Simulation summary

Formula  Symmetry  Theory  Result
tetragonal Hf2O5Se2Y2  I4/mmm, No. 139  r2SCAN meta-GGA  unit cell volume 378.8 Å³; number of formula units Z 2; volume per atom 17.22 Å³
hexagonal Al3BC  P63/mmc, No. 194  r2SCAN meta-GGA  volume of the conventional unit cell 123.1 Å³; number of atoms in the cell 10; volume per atom 12.31 Å³